Q: What does GGA-PBE give for rutile GeO2 (#136)?
A: The volume of the conventional unit cell (Z = 2) is 60.05 Å³.

Q: What does LDA give for rhombohedral SnAs2P2I2 (#160)?
A: The volume of the conventional unit cell (hexagonal axes, Z = 3) is 510.4 Å³.